Calculated properties

formula  space group  method  volume per atom [Å3/atom]
orthorhombic MnCrGeO₆  Pna2₁, orthorhombic  r2SCAN+U  9.2
Ac2CuO4  I4/mmm  r2SCAN  15.8